compound & symmetry & case & functional & remark & result \\
\hline
Al$_6$P$_4$AsSb & Pm & neutral phosphorus-site vacancy (site 2 of 4), supercell size: 48 atoms, reference: pure elements & SCAN+rVV10 & doubtful: it includes the strain energy of another functional's geometry & formation energy 4.65 eV \\
Ag2GeSe2S & Cmc21 & (100) surface & r2SCAN+rVV10 & - & surface energy 0.24 J/m² \\
La$_3$Sb & Pm$\bar{3}$m & - & r2SCAN+rVV10 & - & plasma frequency 4.86 eV; rms Fermi velocity 5.10 ×10⁵ m/s; resistivity times mean free path 11.2 ×10⁻¹⁶ Ω m² \\
crystalline HfNb on amorphous HfO$_2$ & - & - & r2SCAN with HSE06 band edges & a learned potential made the glass; doubtful & hole barrier 4.25 eV \\
Al4C2SeS & I-4 & at 600 K & r2SCAN & - & lattice thermal conductivity within one 100 nm grain (a) 9.5 W/(m K); lattice thermal conductivity within one 100 nm grain (b) 9.5 W/(m K); lattice thermal conductivity within one 100 nm grain (c) 8.2 W/(m K) \\
Ga$_2$RuO$_6$ & Pbcn & - & PET-OMat, harmonic, on a structure that the potential relaxed and DFT didn't & - & lowest optical phonon at Γ (negative if imaginary) by a learned potential 66 cm⁻¹; highest phonon at Γ without the LO shift by a learned potential 725 cm⁻¹; lowest phonon among the waves that double the cell (negative if imaginary) by a learned potential 35 cm⁻¹; most imaginary phonon (negative, or 0 if there is none) by a learned potential 0 cm⁻¹; top of the phonon spectrum by a learned potential 725 cm⁻¹; mean phonon frequency by a learned potential 361 cm⁻¹ \\
RhSF & P3m1 & - & r2SCAN+rVV10 & - & energy above hull 0.0 meV/atom; cohesive energy 4.48 eV/atom; density 5.71 g/cm³ \\
ScLiO2 & R-3m & - & PBEsol & - & electron effective mass 0.56 electron masses \\
Sr$_2$NbN$_3$ & C2/c & at 600 kelvin & r2SCAN & - & lattice thermal conductivity within one 100 nm grain (a) 1.4 W/(m K); lattice thermal conductivity within one 100 nm grain (b) 1.1 W/(m K); lattice thermal conductivity within one 100 nm grain (c) 1.2 W/(m K) \\
SrGaAlTe$_4$ & P4/nbm & - & r2SCAN+rVV10 & - & rms displacement along one axis at 0 K (Sr) 0.050 Å; rms displacement along one axis at 0 K (Ga) 0.046 Å; rms displacement along one axis at 0 K (Al) 0.055 Å; rms displacement along one axis at 0 K (Te) 0.042 Å \\
In$_3$SiF$_7$ & Cm & - & r2SCAN+rVV10 & has imaginary modes; without LO-TO splitting & highest zone-center phonon 708 cm⁻¹ \\
Cs2SnIBr5 & I4mm & - & r2SCAN+rVV10 & - & band centre from the valence band top (filled shells, I 5p) -1.00 eV; electrons per atom (filled shells, Br 4p) 5.5; band centre from the valence band top (filled shells, Br 4p) -1.60 eV \\